Crystal & Space group & Theory & Distance between the two spins' valence tops [eV] & Distance between the two spins' conduction bottoms [eV] & Quasiparticle weight at valence top & Quasiparticle weight at conduction bottom \\
\hline
monoclinic Ca2 O8 V3 & C2/m & GW (G₀W₀@r²SCAN) & 2.63 & 0.56 & 0.66 & 0.68 \\